C10H5IO3 (P-1) was studied in r²SCAN+rVV10, where its mean electron mass equals 8.70 m_e.
Within r²SCAN+rVV10, triclinic Cs₁₃Nb₂In₆As₁₀ (P1̄, no. 2) is found to have a mean electron mass of 5.90 m_e.
Within r2SCAN, triclinic Ti₂ON₂ (P1, no. 1) is found to have a mean electron mass of 0.99 m_e.
cubic KRaLaWO₆ (F4̄3m, no. 216) was studied in r2SCAN, where its mean electron mass equals 0.70 m_e.
Within r²SCAN+rVV10, rhombohedral Pb₃MgBr₈ (R3̄m, no. 166) is found to have a mean electron mass of 0.59 m_e.
Within HISS+SOC, orthorhombic HgCd₂SSe₂ (Imm2, no. 44) is found to have a mean electron mass of 0.11 m_e.
tetragonal Pb₂HfO₄ (P4₂/mbc, no. 135) was studied in N12, where its mean electron mass equals 0.53 m_e.
tetragonal Mg₂SnGeP₄ (I4̄, no. 82) was studied in rMS-RPBEl (remark: doubtful), where its mean electron mass equals 0.20 m_e.
Within GAM, rhombohedral RbCd₂BO₃BrCl (R3, no. 146) is found to have a mean electron mass of 0.47 m_e.
TlSnSbBr6 (P312) was studied in SCAN+rVV10, where its mean electron mass equals 0.53 m_e.
Within r2SCAN, TlCdZrF7 (Cmcm) is found to have a mean electron mass of 1.00 m_e.
ZnAlBiTe (R3m) was studied in r2SCAN, where its mean electron mass equals 0.05 m_e.
monoclinic K₂CaNpTe₄ (P2/m, no. 10) was studied in r²SCAN+rVV10, where its mean electron mass equals 9.00 m_e.
monoclinic Tl₄SiS₄ (Cc, no. 9) was studied in r²SCAN, without spin-orbit coupling, over all directions, where its mean electron mass equals 1.00 m_e.
orthorhombic BaSn₂O₃ (Pnn2, no. 34) was studied in r2SCAN, where its mean electron mass equals 0.47 m_e.
In2Mo3O12 (Pbcn) was studied in r2SCAN, where its mean electron mass equals 8.50 m_e.
Within LDA, rhombohedral BaSbO₃ (R3̄, no. 148) is found to have a mean electron mass of 0.28 m_e.
Within r²SCAN+rVV10, triclinic C₂₄H₃₂N₁₀NiO₁₀ (P1̄, no. 2) is found to have a mean electron mass of 14.00 m_e.
Within r²SCAN+U, FeTiO3 (P1) is found to have a mean electron mass of 6.10 m_e.
tetragonal Sr₈Cr₃RuO₁₆ (I422, no. 97) was studied in r²SCAN+U, where its mean electron mass equals 33.00 m_e.
Within r2SCAN, orthorhombic LiBa₂Si₃ (Fddd, no. 70) is found to have a mean electron mass of 0.70 m_e.
trigonal CsNaNiH₆ (P312, no. 149) was studied in r2SCAN, where its mean electron mass equals 1.50 m_e.
Within r2SCAN, CaZnSnO4 (Imma) is found to have a mean electron mass of 0.34 m_e.
Sn(SO4)2 (P21/c) (carriers: electrons) was studied in HSE06 with spin-orbit coupling where it matters, over all directions, where its mean electron mass equals 0.57 m_e.
monoclinic C₃HClTe₃ (P2₁/c, no. 14) (external pressure of 2 GPa) was studied in r²SCAN+D3(BJ), where its mean electron mass equals 0.81 m_e.
Li2HgSnF8 (Cmmm) was studied in r2SCAN, where its mean electron mass equals 0.66 m_e.
Within vdW-DF2, triclinic C₃₄H₄₄ (P1̄, no. 2) (external pressure of 1.5 GPa) is found to have a mean electron mass of 3.38 m_e.
monoclinic LiRu₃O₈ (P2₁/c, no. 14) was studied in r2SCAN, where its mean electron mass equals 7.30 m_e.
Within r²SCAN+rVV10, without spin-orbit coupling, over all directions, trigonal NaSc₂PS₂ (P3̄m1, no. 164) is found to have a mean electron mass of 0.46 m_e.
Within HSE06 with spin-orbit coupling where it matters, beta-Ga2O3 (C2/m) is found to have a mean electron mass of 0.28 m_e. In experiments on it, the electron mass is 0.28 m_e (β, isotropic average, n-type, optical Hall effect).
monoclinic ferric arsenate was studied in r²SCAN+U, where its mean electron mass equals 38.00 m_e.
Within HSE06, orthorhombic Ba₂ZnS₃ (Pnma, no. 62) (under biaxial strain of +1.6% in the (001) plane, other dimensions fixed) is found to have a mean electron mass of 0.56 m_e.